DFT results

crystal & space group & system & method & remark & result \\
\hline
CaC$_{2}$O$_{2}$N$_{2}$ & R3c & holes & HSE06 with spin–orbit coupling & - & Seebeck coefficient at 600 K (doping 1e+18 per cm³) 790 μV/K; Seebeck coefficient at 600 K (doping 1e+19 per cm³) 591 μV/K; Seebeck coefficient at 600 K (doping 1e+20 per cm³) 392 μV/K; Seebeck coefficient at 600 K (doping 1e+21 per cm³) 187 μV/K \\
La$_{3}$Mg$_{2}$Sb$_{3}$O$_{14}$ & R-3m & conduction electrons & r2SCAN with spin–orbit coupling & - & Seebeck coefficient at 600 K (doping 1e+18 per cm³) -475 μV/K; Seebeck coefficient at 600 K (doping 1e+19 per cm³) -281 μV/K; Seebeck coefficient at 600 K (doping 1e+20 per cm³) -112 μV/K \\
Ag$_{4}$TiSe$_{4}$ & I-42m & conduction electrons & r2SCAN with spin–orbit coupling & The undoped crystal's own electrons and holes change the coefficient by 10 μV/K or more up to 10¹⁸ per cm³ at 900 K, and the second set's often at heavier doping and lower temperature too. Those values hang on the gap, and on giving electrons and holes the same relaxation time. r2SCAN usually makes a gap too narrow & Seebeck coefficient at 600 K (doping 1e+18 per cm³) -675 μV/K; Seebeck coefficient at 600 K (doping 1e+19 per cm³) -477 μV/K; Seebeck coefficient at 600 K (doping 1e+20 per cm³) -283 μV/K; Seebeck coefficient at 600 K (doping 1e+21 per cm³) -106 μV/K \\
SrBi$_{2}$B$_{4}$O$_{10}$ & P-1 & holes & r2SCAN with spin–orbit coupling & - & Seebeck coefficient at 600 K (doping 1e+18 per cm³) 740 μV/K; Seebeck coefficient at 600 K (doping 1e+19 per cm³) 542 μV/K; Seebeck coefficient at 600 K (doping 1e+20 per cm³) 343 μV/K; Seebeck coefficient at 600 K (doping 1e+21 per cm³) 138 μV/K \\
GaTeCl & Pnnm & holes & r2SCAN with spin–orbit coupling & - & Seebeck coefficient at 600 K (doping 1e+18 per cm³) 555 μV/K; Seebeck coefficient at 600 K (doping 1e+19 per cm³) 359 μV/K; Seebeck coefficient at 600 K (doping 1e+20 per cm³) 183 μV/K; Seebeck coefficient at 600 K (doping 1e+21 per cm³) 77 μV/K \\
ordered Mg$_{0.5}$Hg$_{0.5}$Se$_{0.5}$S$_{0.5}$ & R3m & holes & HSE06 with spin–orbit coupling & - & Seebeck coefficient at 600 K (doping 1e+18 per cm³) 564 μV/K; Seebeck coefficient at 600 K (doping 1e+19 per cm³) 368 μV/K; Seebeck coefficient at 600 K (doping 1e+20 per cm³) 190 μV/K; Seebeck coefficient at 600 K (doping 1e+21 per cm³) 80 μV/K \\
Ba$_{3}$Ge$_{2}$N$_{2}$ & P2$_{1}$/m & holes & r2SCAN with spin–orbit coupling & The undoped crystal's own electrons and holes change the coefficient by 10 μV/K or more up to 10²¹ per cm³ at 300 K, up to 10²¹ at 600 K and up to 10²¹ at 900 K, and the second set's often at heavier doping and lower temperature too. Those values, of which some even have their sign reversed, hang on the overlap, and on giving electrons and holes the same relaxation time. r2SCAN can close a real gap. HSE06 gives these bands no gap & Seebeck coefficient at 600 K (doping 1e+18 per cm³) -14 μV/K; Seebeck coefficient at 600 K (doping 1e+19 per cm³) -14 μV/K; Seebeck coefficient at 600 K (doping 1e+20 per cm³) -14 μV/K; Seebeck coefficient at 600 K (doping 1e+21 per cm³) -24 μV/K \\
Mg$_{4}$Nb$_{2}$O$_{9}$ & P-3c1 & holes & r2SCAN with spin–orbit coupling & - & Seebeck coefficient at 600 K (doping 1e+18 per cm³) 811 μV/K; Seebeck coefficient at 600 K (doping 1e+19 per cm³) 613 μV/K; Seebeck coefficient at 600 K (doping 1e+20 per cm³) 415 μV/K; Seebeck coefficient at 600 K (doping 1e+21 per cm³) 218 μV/K \\
stannite-type CuZn$_{2}$GaS$_{4}$ & - & conduction electrons & HSE06 with spin–orbit coupling & - & Seebeck coefficient at 600 K (doping 1e+18 per cm³) -380 μV/K; Seebeck coefficient at 600 K (doping 1e+19 per cm³) -193 μV/K; Seebeck coefficient at 600 K (doping 1e+20 per cm³) -62 μV/K \\
layered perovskite Ca$_{3}$Ti$_{2}$O$_{7}$ & - & holes & HSE06 with spin–orbit coupling & The holes are so heavy that they may hop rather than move in bands, which the calculation assumes & Seebeck coefficient at 600 K (doping 1e+18 per cm³) 849 μV/K; Seebeck coefficient at 600 K (doping 1e+19 per cm³) 650 μV/K; Seebeck coefficient at 600 K (doping 1e+20 per cm³) 452 μV/K; Seebeck coefficient at 600 K (doping 1e+21 per cm³) 253 μV/K \\
B$_{8}$O & Cm & holes & HSE06 with spin–orbit coupling & - & Seebeck coefficient at 600 K (doping 1e+18 per cm³) 521 μV/K; Seebeck coefficient at 600 K (doping 1e+19 per cm³) 325 μV/K; Seebeck coefficient at 600 K (doping 1e+20 per cm³) 155 μV/K; Seebeck coefficient at 600 K (doping 1e+21 per cm³) 118 μV/K \\
CrGa$_{4}$ & Im-3m & holes & r2SCAN with spin–orbit coupling & The undoped crystal's own electrons and holes change the coefficient by 10 μV/K or more up to 10²¹ per cm³ at 300 K, up to 10²¹ at 600 K and up to 10²¹ at 900 K, and the second set's often at heavier doping and lower temperature too. Those values hang on the overlap, and on giving electrons and holes the same relaxation time. HSE06 gives these bands no gap & Seebeck coefficient at 600 K (doping 1e+18 per cm³) 26 μV/K; Seebeck coefficient at 600 K (doping 1e+19 per cm³) 27 μV/K; Seebeck coefficient at 600 K (doping 1e+20 per cm³) 34 μV/K; Seebeck coefficient at 600 K (doping 1e+21 per cm³) 61 μV/K \\